Calculated properties

YZr8 (P6/mmm) by r2SCAN meta-GGA -> cell volume 215.6 Å³, number of atoms in the cell 9
NbTa$_{2}$C$_{3}$ (C2/m) by r2SCAN meta-GGA -> cell volume 133.9 Å³, number of atoms in the cell 12
Cr$_{4}$Mo$_{3}$ (C2/m) by PET-OMat-S (machine-learned potential) -> cell volume 188.8 Å³, number of formula units Z 2
Y$_{3}$CuAs$_{2}$O$_{2}$ (Pnma) by r²SCAN+rVV10 -> cell volume 581.4 Å³, number of atoms in the cell 32